We ran HSE on Ti on the Hf site adjacent to In on the Hf site (Ti<sub>Hf</sub>–In<sub>Hf</sub>) in monoclinic HfO<sub>2</sub> (remark: the host may rearrange around In_Hf–Ti_Hf(+1); the host may rearrange around In_Hf(+1)) and found that its binding energy E<sub>b</sub> (Fermi level at the host's own trapped hole's level, positive if bound) is 0.05 eV.